First-principles data

Nd2AlO3N [I4mm] was studied in r2SCAN, where its high-frequency relative permittivity equals 5.43, its ε_ion equals 21.9, its refractive index (RI) equals 2.33, its birefringence Δn equals 0.036, its R (below Eg) equals 0.160 and its electronic dipole polarizability equals 12.3 Å³ per formula unit.
monoclinic CaGeVO5 [C2/c, #15] was studied in HSE06, where its high-frequency relative permittivity equals 4.32, its refractive index (RI) equals 2.08, its birefringence Δn equals 0.306, its R (below Eg) equals 0.123 and its electronic dipole polarizability equals 11.9 Å³ per formula unit.
Within HSE06, tetragonal Cu2CrS4 [P-42m, #111] is found to have a high-frequency relative permittivity of 6.65, a refractive index (RI) of 2.58, a birefringence Δn of 0.445, a R (below Eg) of 0.194 and an electronic dipole polarizability of 21.7 Å³ per formula unit.
triclinic AgV2F12 [P-1, #2] was studied in HSE06, where its high-frequency relative permittivity equals 2.77, its refractive index (RI) equals 1.66, its birefringence Δn equals 0.119, its R (below Eg) equals 0.062 and its electronic dipole polarizability equals 17.0 Å³ per formula unit.
Within HSE06, monoclinic CdC4N2H4Cl2 [C2/m, #12] is found to have a high-frequency relative permittivity of 3.03, a refractive index (RI) of 1.74, a birefringence Δn of 0.166, a R (below Eg) of 0.073 and an electronic dipole polarizability of 15.8 Å³ per formula unit.
monoclinic K2TiHF7 [P2_1/m, #11] was studied in r2SCAN, where its high-frequency relative permittivity equals 2.08, its refractive index (RI) equals 1.44, its birefringence Δn equals 0.037, its R (below Eg) equals 0.033, its electronic dipole polarizability equals 10.1 Å³ per formula unit and its largest ωLO among the polar modes equals 3305 cm⁻¹.
orthorhombic CsH (caesium hydride) [Cmcm, #63] was studied in HSE06, where its high-frequency relative permittivity equals 3.20, its refractive index (RI) equals 1.79, its birefringence Δn equals 0.015, its R (below Eg) equals 0.080 and its electronic dipole polarizability equals 5.70 Å³ per formula unit. Experimentally, CsH (Fm-3m) has a refractive index of 1.28 (at 589 nm).
Within r2SCAN, monoclinic Pb2YSbO6 [C2/m, #12] (remark: has imaginary modes) is found to have a high-frequency relative permittivity of 5.29, a refractive index (RI) of 2.30, a birefringence Δn of 0.033, a R (below Eg) of 0.155, an electronic dipole polarizability of 20.1 Å³ per formula unit and a largest ωLO among the polar modes of 686 cm⁻¹.